DFT (r2SCAN) gives Ge1 Ni2 Ti1 (#225) a N(EF) of 0.53 per eV per atom.
DFT (r2SCAN) gives Al1 In1 Zr4 (#12) a N(EF) of 0.57 per eV per atom.